Simulation summary

r2SCAN meta-GGA run on HfY2CaAs4 in P2/m finished: resistivity times mean free path along worst axis = 74.8 ×10⁻¹⁶ Ω m²
r2SCAN meta-GGA run on ZnPd2Y7 in P4/mbm finished: resistivity times mean free path along worst axis = 35.3 ×10⁻¹⁶ Ω m², spin polarisation of current = -21 %
r2SCAN+rVV10 run on La4Sb2TeS in Imma finished: resistivity times mean free path along worst axis = 29.6 ×10⁻¹⁶ Ω m²
r2SCAN+rVV10 run on IrY6As2 in P-62m finished: resistivity times mean free path along worst axis = 81.4 ×10⁻¹⁶ Ω m², spin polarisation of current = 40 %
r2SCAN meta-GGA run on ReAg6F12 in R-3 finished: resistivity times mean free path along worst axis = 127 ×10⁻¹⁶ Ω m², spin polarisation of current = 100 %
r2SCAN meta-GGA run on Cu2RhNi2 in C2/m finished: resistivity times mean free path along worst axis = 11.7 ×10⁻¹⁶ Ω m², spin polarisation of current = 34 %
r2SCAN meta-GGA run on Zn2Au2Ti in Cmcm finished: resistivity times mean free path along worst axis = 35.0 ×10⁻¹⁶ Ω m²
r2SCAN meta-GGA run on Ga5CuTi6 in Cmmm finished: resistivity times mean free path along worst axis = 19.1 ×10⁻¹⁶ Ω m², spin polarisation of current = 6 %
r2SCAN meta-GGA run on Y2LiSi2 in P4/mbm finished: resistivity times mean free path along worst axis = 30.6 ×10⁻¹⁶ Ω m², spin polarisation of current = 8 %
r2SCAN meta-GGA run on CuPdYCa in Amm2 finished: resistivity times mean free path along worst axis = 21.6 ×10⁻¹⁶ Ω m²
r2SCAN meta-GGA run on PtPd4MnAs in P4/mmm finished: resistivity times mean free path along worst axis = 18.9 ×10⁻¹⁶ Ω m², spin polarisation of current = 40 %
r2SCAN meta-GGA run on La2Zn in Cmcm finished: resistivity times mean free path along worst axis = 24.6 ×10⁻¹⁶ Ω m²